Calculated properties

Q: What does the Bethe-Salpeter equation (on r2SCAN's bands) give for Hf2TiO6 [P21/c]?
A: The Eb^BSE (lowest singlet exciton) is 0.842 eV, the energy separation from S1 to the first bright excitonic state is 30 meV, the offset above S1 of the lowest singlet exciton that is not optically dark is 30 meV, the total oscillator strength of the lowest bright exciton is 0.12 per nm³, the f_osc (first bright exciton, optimal polarization) is 0.3 per nm³ and the exciton singlet–triplet splitting is 48.2 meV.

Task: estimate the the Bethe-Salpeter equation (on r2SCAN's bands) result for Ca3Ga2O6 [#139].
Answer: Eb^BSE (lowest singlet exciton) 0.452 eV, f_osc (first bright exciton, optimal polarization) 1.8 per nm³, total oscillator strength of the lowest bright exciton 1.17 per nm³, offset above S1 of the lowest singlet exciton that is not optically dark 0.000 meV and energy separation from S1 to the first bright excitonic state 0.000 meV

Task: estimate the the Bethe-Salpeter equation (on r2SCAN's bands) result for Cs6PdTa4Cl4F24 [#2].
Answer: Eb^BSE (lowest singlet exciton) 2.951 eV and exciton singlet–triplet splitting 570.8 meV